DFT results

According to r2SCAN shifted to the HSE06 gap, monoclinic Mg3HfTi2N6 (C2/m, #12) has a computed onset–gap separation (E_onset − E_gap) of 1.24 eV, a threshold energy for direct absorption of 10 per micrometer of 2.98 eV, a direct-transition absorption coefficient α(589 nm) of 0.00 per μm and an ideal PCE at 0.5 μm absorber thickness (direct transitions only) of 4.5 %.

At the r2SCAN+rVV10 shifted to the HSE06 gap level, Rb3OI (P63/mmc) shows a computed onset–gap separation (E_onset − E_gap) of 0.09 eV, a threshold energy for direct absorption of 10 per micrometer of 4.30 eV, a direct-transition absorption coefficient α(589 nm) of 1.9 per μm and an ideal PCE at 0.5 μm absorber thickness (direct transitions only) of 20.6 %.

At the r2SCAN+rVV10 shifted to the HSE06 gap level, monoclinic CsCuRhCl6 (C2, #5) shows a computed onset–gap separation (E_onset − E_gap) of 0.06 eV, a threshold energy for direct absorption of 10 per micrometer of 2.89 eV, a direct-transition absorption coefficient α(589 nm) of 0.00 per μm and an ideal PCE at 0.5 μm absorber thickness (direct transitions only) of 10.5 %.

According to r2SCAN+U shifted to the HSE06 gap, Sr6AlMo3O14 (C2) has a computed onset–gap separation (E_onset − E_gap) of 0.11 eV, a threshold energy for direct absorption of 10 per micrometer of 1.45 eV and an ideal PCE at 0.5 μm absorber thickness (direct transitions only) of 30.0 %.

According to r2SCAN+rVV10 shifted to the HSE06 gap, Rb3TbSb2Te6 (C2/m) (remark: 4f levels left out) has a computed onset–gap separation (E_onset − E_gap) of 0.17 eV, a threshold energy for direct absorption of 10 per micrometer of 2.10 eV and an ideal PCE at 0.5 μm absorber thickness (direct transitions only) of 19.8 %.

At the r2SCAN shifted to the HSE06 gap level, Ac3Re2O10 (C2/m) shows a computed onset–gap separation (E_onset − E_gap) of 0.15 eV, a threshold energy for direct absorption of 10 per micrometer of 1.41 eV and an ideal PCE at 0.5 μm absorber thickness (direct transitions only) of 25.6 %.

According to r2SCAN+rVV10 shifted to the HSE06 gap, tetragonal Li2AgSbSe4 (I-4, #82) has a computed onset–gap separation (E_onset − E_gap) of 0.03 eV, a threshold energy for direct absorption of 10 per micrometer of 2.17 eV, a direct-transition absorption coefficient α(589 nm) of 7.2 per μm and an ideal PCE at 0.5 μm absorber thickness (direct transitions only) of 26.1 %.

At the r2SCAN+rVV10 shifted to the HSE06 gap level, tetragonal lead(II) sulfide (I4/mmm, #139) shows a computed onset–gap separation (E_onset − E_gap) of 0.87 eV, a threshold energy for direct absorption of 10 per micrometer of 2.47 eV, a direct-transition absorption coefficient α(589 nm) of 3.6 per μm and an ideal PCE at 0.5 μm absorber thickness (direct transitions only) of 10.6 %.

At the r2SCAN shifted to the HSE06 gap level, orthorhombic AuScOSe (P222_1, #17) shows a computed onset–gap separation (E_onset − E_gap) of 0.27 eV, a threshold energy for direct absorption of 10 per micrometer of 2.83 eV, a direct-transition absorption coefficient α(589 nm) of 0.00 per μm and an ideal PCE at 0.5 μm absorber thickness (direct transitions only) of 13.2 %.

At the r2SCAN shifted to the HSE06 gap level, tetragonal SrPaNb2O8 (I-4, #82) shows a computed onset–gap separation (E_onset − E_gap) of 0.04 eV, a threshold energy for direct absorption of 10 per micrometer of 6.07 eV, a direct-transition absorption coefficient α(589 nm) of 0.00 per μm and an ideal PCE at 0.5 μm absorber thickness (direct transitions only) of 14.3 %.

At the r2SCAN+rVV10 shifted to the HSE06 gap level, orthorhombic FrCeAgS3 (Cmcm, #63) shows a computed onset–gap separation (E_onset − E_gap) of 0.24 eV, a threshold energy for direct absorption of 10 per micrometer of 2.26 eV, a direct-transition absorption coefficient α(589 nm) of 2.1 per μm and an ideal PCE at 0.5 μm absorber thickness (direct transitions only) of 18.8 %.

At the r2SCAN+rVV10 shifted to the HSE06 gap level, monoclinic Na2SmYTe4 (P2/m, #10) (remark: 4f levels left out) shows a computed onset–gap separation (E_onset − E_gap) of 1.01 eV, a threshold energy for direct absorption of 10 per micrometer of 2.85 eV, a direct-transition absorption coefficient α(589 nm) of 0.081 per μm and an ideal PCE at 0.5 μm absorber thickness (direct transitions only) of 6.9 %.

According to r2SCAN shifted to the HSE06 gap, monoclinic HfTiRh2Sb2 (Pm, #6) has a computed onset–gap separation (E_onset − E_gap) of 0.52 eV, a threshold energy for direct absorption of 10 per micrometer of 2.31 eV, a direct-transition absorption coefficient α(589 nm) of 3.1 per μm and an ideal PCE at 0.5 μm absorber thickness (direct transitions only) of 17.5 %.

According to r2SCAN+rVV10 shifted to the HSE06 gap, Ba3PdBi2 (Pnma) has a computed onset–gap separation (E_onset − E_gap) of 0.12 eV, a threshold energy for direct absorption of 10 per micrometer of 1.49 eV, a direct-transition absorption coefficient α(589 nm) of 39 per μm and an ideal PCE at 0.5 μm absorber thickness (direct transitions only) of 18.4 %.

According to r2SCAN+rVV10 shifted to the HSE06 gap, orthorhombic Na4Ba3P4 (Immm, #71) has a computed onset–gap separation (E_onset − E_gap) of 0.69 eV, a threshold energy for direct absorption of 10 per micrometer of 2.77 eV, a direct-transition absorption coefficient α(589 nm) of 4.1 per μm and an ideal PCE at 0.5 μm absorber thickness (direct transitions only) of 17.3 %.

According to r2SCAN shifted to the HSE06 gap, tetragonal zinc diarsenide (I4_122, #98) has a computed onset–gap separation (E_onset − E_gap) of 0.54 eV, a threshold energy for direct absorption of 10 per micrometer of 2.24 eV, a direct-transition absorption coefficient α(589 nm) of 5.7 per μm and an ideal PCE at 0.5 μm absorber thickness (direct transitions only) of 18.1 %.